Computed values

When Al3InN4 (space group Cm) is calculated with PET-OMAD-S (machine-learned potential), the unit cell volume is 186.4 Å³ and the number of formula units Z is 2. We ran DFT-r2SCAN on AgPd (space group P4/nmm) and found that its unit cell volume is 63.96 Å³, its number of formula units Z is 2 and its volume per atom is 15.99 Å³.